compound  symmetry  theory  result
AgLa2RbS4  No. 63  r2SCAN+rVV10  unit cell volume 871.0 Å³; number of atoms in the cell 32
NSc3W  No. 221  r²SCAN  unit cell volume 84.15 Å³; number of atoms in the cell 5
BeS3TeZn3  No. 160  GGA-PBEsol  cell volume V (hexagonal axes, 24 atoms) 476.7 Å³
O4SbSc  No. 65  r²SCAN  cell volume V (Z = 2) 142.3 Å³; volume per atom 11.86 Å³
Au4Ca3Ga2In2  No. 164  r²SCAN  unit cell volume (11 atoms) 250.7 Å³
C6H10O3  No. 15  r2SCAN+rVV10  unit cell volume (Z = 8) 1176 Å³
hexagonal indium nitride  -  LDA  volume of the unit cell (Z = 2) 59.86 Å³
beryllium nitride (Be3N2)  No. 198  r2SCAN+rVV10  unit-cell volume 135.0 Å³; number of atoms in the cell 20; volume per atom 6.750 Å³
Nb5Co4Ge  Cm  r²SCAN  cell volume 582.0 Å³; number of atoms in the cell 40
AgAl5  P4/mmm  SCAN+rVV10  volume of the unit cell (6 atoms) 96.24 Å³
O7SbTa2  No. 9  r2SCAN+rVV10  volume of the conventional unit cell 977.6 Å³; number of atoms in the cell 80
InLiSeTe  No. 24  AM05  cell volume V 478.7 Å³; number of atoms in the cell 16
AlSb  R-3m  GGA-PBE  cell volume (hexagonal axes, Z = 12) 735.1 Å³
ZB indium phosphide  -  r2SCAN+SOC  unit cell volume 206.0 Å³; number of atoms in the cell 8
Al4Ru5W  No. 123  PET-OMat-S (machine-learned potential)  cell volume (Z = 1) 138.8 Å³
B2NP  No. 115  RPBE  unit cell volume (Z = 1) 35.69 Å³
AlBN2  No. 31  rev-vdW-DF2  unit cell volume 64.96 Å³; number of formula units Z 2
Sn2Bi2Te5  R3m  rev-vdW-DF2  unit cell volume (hexagonal axes) 929.7 Å³; number of atoms in the cell 27; volume per atom 34.43 Å³
Al2InP2Sb  No. 119  LDA  volume of the conventional unit cell 292.7 Å³; number of formula units Z 2
F7Gd2Rb  No. 65  GGA-PBE  conventional cell volume (20 atoms) 376.6 Å³
CuNd3Se7Sn  No. 173  r2SCAN+rVV10  cell volume 605.8 Å³; number of atoms in the cell 24
Ag2CdCl6Sr  No. 146  r²SCAN  unit-cell volume (hexagonal axes) 780.5 Å³; number of formula units Z 3; volume per atom 26.02 Å³
La4Ni6Au2SiGe7  I-42m  SevenNet-0 (machine-learned potential)  unit-cell volume 723.2 Å³; number of atoms in the cell 40
Cl6HgNa2Pb  No. 146  GGA-PBEsol  cell volume V (hexagonal axes) 798.1 Å³; number of formula units Z 3